Simulation summary

According to MACE-MPA-0 (machine-learned potential), MgSiO3 [R32] has a volume of the conventional unit cell (hexagonal axes) of 267.8 Å³ and a number of atoms in the cell of 30.

At the r2SCAN level, Li3SbO4 [Cmmm] shows a unit cell volume (16 atoms) of 150.1 Å³ and a volume per atom of 9.380 Å³.

According to PET-OMat-S (machine-learned potential), WCr₇N₈ [P3m1] has a unit cell volume (16 atoms) of 136.1 Å³.

At the HSE06 level, YAgS2 [P-3m1] shows a cell volume V of 86.88 Å³ and a number of atoms in the cell of 4.

At the r2SCAN level, Gd₂CuO₄ (gadolinium copper oxide) [I4/mmm] shows a unit cell volume (14 atoms) of 178.5 Å³ and a volume per atom of 12.75 Å³.

At the LDA level, Ga₂PAs [P3m1] shows a unit cell volume of 83.67 Å³ and a number of formula units Z of 1.

At the r2SCAN level, Li₂CdCl₄ [Cmmm] shows a volume of the unit cell (Z = 2) of 290.9 Å³ and a volume per atom of 20.78 Å³.

At the r2SCAN level, AlB₄P₄Sb [I4̄] shows a unit cell volume of 287.4 Å³ and a number of formula units Z of 2.

At the r2SCAN level, SrZr₂CN₂ [R3̄m] shows a cell volume (hexagonal axes) of 504.4 Å³ and a number of formula units Z of 6.

At the PBE level, beta-gallium mononitride shows a unit cell volume (Z = 4) of 94.39 Å³.

According to MACE-MPA-0 (machine-learned potential), ordered Cd₀.₅Hg₀.₂₅Zn₀.₂₅S₀.₇₅Se₀.₂₅ [Pm] has a cell volume of 205.8 Å³ and a number of atoms in the cell of 8.

At the r2SCAN+rVV10 level, In4Sb3Te [P-43m] shows a conventional cell volume (8 atoms) of 291.4 Å³ and a volume per atom of 36.43 Å³.

According to HSE12s+SOC, Nb₄TaCN₄ [P6̄m2] has a unit cell volume of 107.1 Å³ and a number of formula units Z of 1.

According to r2SCAN, AgCuF₅ [P1̄] has a cell volume of 92.40 Å³, a number of atoms in the cell of 7 and a volume per atom of 13.20 Å³.

At the HSEsol level, SrIrO₃ [Cmcm] shows a unit cell volume of 237.6 Å³, a number of formula units Z of 4 and a volume per atom of 11.88 Å³.

At the HSEsol level, Cd₂ScTaO₆ [P3̄1c] shows a unit-cell volume (Z = 2) of 246.8 Å³.

According to r2SCAN, Ca₃DyS₄ [Pmmm] has a unit cell volume of 178.0 Å³, a number of atoms in the cell of 8 and a volume per atom of 22.25 Å³.

According to HSE06, Na₃NbSe₂Te₂ [Fmm2] has a unit-cell volume of 947.5 Å³ and a number of atoms in the cell of 32.

According to r2SCAN+U+rVV10, NiSbO(PO₄) [P1̄] has a unit cell volume of 192.5 Å³, a number of formula units Z of 2 and a volume per atom of 12.03 Å³.

At the LAK level, CuAl3N2S2 [P-4m2] shows a unit cell volume of 113.7 Å³ and a number of atoms in the cell of 8.

At the PET-MAD-S 1.6 (machine-learned potential) level, SeICl [R3̄] shows a unit cell volume (hexagonal axes) of 2243 Å³, a number of atoms in the cell of 54 and a volume per atom of 41.54 Å³.

According to r2SCAN+rVV10, CsLiPaS3 [Cmcm] has a cell volume of 655.4 Å³, a number of formula units Z of 4 and a volume per atom of 27.31 Å³.

According to r2SCAN, Sr₂N (distrontium nitride) [R3̄m] has a volume of the unit cell (hexagonal axes, 9 atoms) of 268.1 Å³.

At the HSE06 level, BeSiN₂ (beryllium silicon nitride) [I4̄2d] shows a cell volume V of 274.9 Å³ and a number of formula units Z of 8.